Q: What does DFT-HSE06 give for Cd2B in P-3m1?
A: The calculated bandgap energy is 0.00 eV.

Task: estimate the r2SCAN+rVV10 result for ordered Sn0.5Ge0.5Te in R3m.
Answer: volume per atom 31.2 Å3/atom